Calculated properties

We ran r2SCAN on Ta2Te2O9 (Pbcn) and found that its self-trapping energy EST of a hole is 0.63 eV and its single-particle level of the hole polaron measured from the VBM is 1.71 eV.